DFT results

| Formula | Space group | Method | Result |
|---|---|---|---|
| Zn10Cu2Sc | Fmmm | r²SCAN | electrons per atom (filled shells, Sc 3d) 2.3; band centre from the Fermi level (filled shells, Sc 3d) -1.53 eV; electrons per atom (filled shells, Cu 3d) 9.8; band centre from the Fermi level (filled shells, Cu 3d) -3.42 eV; electrons per atom (filled shells, Zn 3d) 10; band centre from the Fermi level (filled shells, Zn 3d) -7.69 eV |
| NiVGe | P2_1/m | r²SCAN | electrons per atom (filled shells, Ge 4p) 3.3; band centre from the Fermi level (filled shells, Ge 4p) -4.01 eV |
| AgInAs2Se6 | P-31c | r²SCAN+rVV10 | electrons per atom (filled shells, Ag 4d) 9.9; band centre from the valence band top (filled shells, Ag 4d) -3.05 eV; electrons per atom (filled shells, In 5s) 1.0; band centre from the valence band top (filled shells, In 5s) -6.14 eV; electrons per atom (filled shells, In 5p) 1.6; electrons per atom (filled shells, As 4s) 1.5 |
| Ba3FeB3O9 | R-3 | r²SCAN+U | electrons per atom (filled shells, Ba 5p) 5.9; band centre from the valence band top (filled shells, Ba 5p) -10.68 eV; electrons per atom (filled shells, Fe 3d) 5.6; band centre from the valence band top (filled shells, Fe 3d) -5.89 eV; electrons per atom (filled shells, B 2p) 1.1; band centre from the valence band top (filled shells, B 2p) -4.24 eV |
| IrRh2 | I4/mmm | r²SCAN | electrons per atom (filled shells, Rh 4d) 8.1; band centre from the Fermi level (filled shells, Rh 4d) -3.21 eV; electrons per atom (filled shells, Ir 5d) 7.8; band centre from the Fermi level (filled shells, Ir 5d) -3.87 eV |
| Bi2Pd2TiMg | I-42d | r²SCAN | electrons per atom (filled shells, Bi 6p) 3.9; band centre from the valence band top (filled shells, Bi 6p) -3.31 eV |
| BiSnIr | F-43m | r²SCAN | electrons per atom (filled shells, Bi 6s) 1.7; band centre from the Fermi level (filled shells, Bi 6s) -11.45 eV; electrons per atom (filled shells, Bi 6p) 3.0; band centre from the Fermi level (filled shells, Bi 6p) -4.10 eV |
| NaCeSe2 | R-3m | r²SCAN+rVV10 | electrons per atom (filled shells, Ce 5d) 1.7; electrons per atom (filled shells, Ce 4f) 1.2; band centre from the valence band top (filled shells, Ce 4f) -0.27 eV; electrons per atom (filled shells, Se 4p) 4.8; band centre from the valence band top (filled shells, Se 4p) -2.76 eV |
| KTl2Rh3F12 | R-3m | r²SCAN | electrons per atom (filled shells, K 3p) 6.0; band centre from the valence band top (filled shells, K 3p) -11.49 eV; electrons per atom (filled shells, Tl 6s) 1.9; band centre from the valence band top (filled shells, Tl 6s) -2.47 eV; electrons per atom (filled shells, Tl 6p) 0.4; band centre from the valence band top (filled shells, Tl 6p) -3.64 eV |
| PuCa2Te3 | Immm | r²SCAN+rVV10 | electrons per atom (filled shells, Pu 6d) 2.0; electrons per atom (filled shells, Pu 5f) 5.7; band centre from the Fermi level (filled shells, Pu 5f) -0.68 eV; electrons per atom (filled shells, Te 5s) 1.7; band centre from the Fermi level (filled shells, Te 5s) -12.01 eV; electrons per atom (filled shells, Te 5p) 5.0 |
| ZnRh2NiC | P4/mmm | r²SCAN | electrons per atom (filled shells, Ni 3d) 8.8; band centre from the Fermi level (filled shells, Ni 3d) -1.98 eV; electrons per atom (filled shells, Rh 4d) 8.2; band centre from the Fermi level (filled shells, Rh 4d) -2.81 eV; electrons per atom (filled shells, Zn 3d) 10; band centre from the Fermi level (filled shells, Zn 3d) -7.06 eV |
| Hf4GaSi3 | Pmm2 | r²SCAN | electrons per atom (filled shells, Si 3p) 2.9; band centre from the Fermi level (filled shells, Si 3p) -3.90 eV |
| PbCsAsS4 | P2_1 | r²SCAN+rVV10 | electrons per atom (filled shells, Cs 5p) 6.0; band centre from the valence band top (filled shells, Cs 5p) -7.49 eV; electrons per atom (filled shells, Pb 6s) 2.0; band centre from the valence band top (filled shells, Pb 6s) -6.41 eV; electrons per atom (filled shells, Pb 6p) 1.4; electrons per atom (filled shells, As 4s) 1.4 |
| Ga3CoCa | C2/m | r²SCAN | electrons per atom (filled shells, Co 3d) 8.0; band centre from the Fermi level (filled shells, Co 3d) -1.93 eV; electrons per atom (filled shells, Ga 4s) 1.2; band centre from the Fermi level (filled shells, Ga 4s) -6.63 eV; electrons per atom (filled shells, Ga 4p) 2.4; band centre from the Fermi level (filled shells, Ga 4p) -3.41 eV |
| PdNiLaGe2 | I-4m2 | r²SCAN | electrons per atom (filled shells, La 5d) 2.1; band centre from the Fermi level (filled shells, La 5d) -2.53 eV; electrons per atom (filled shells, La 4f) 0.2; band centre from the Fermi level (filled shells, La 4f) -2.03 eV; electrons per atom (filled shells, Ni 3d) 8.9; band centre from the Fermi level (filled shells, Ni 3d) -1.65 eV |
| Sn3Ir4MgSr2 | P-4m2 | r²SCAN | electrons per atom (filled shells, Ir 5d) 8.4; band centre from the Fermi level (filled shells, Ir 5d) -2.33 eV; electrons per atom (filled shells, Sn 5s) 1.5; band centre from the Fermi level (filled shells, Sn 5s) -8.09 eV; electrons per atom (filled shells, Sn 5p) 2.9; band centre from the Fermi level (filled shells, Sn 5p) -3.47 eV |